{"compound": "Mg2CdZn2S5", "space_group": "R3m", "method": "PBEsol0", "cell volume V (hexagonal axes, 30 atoms) [Å³]": 644.4}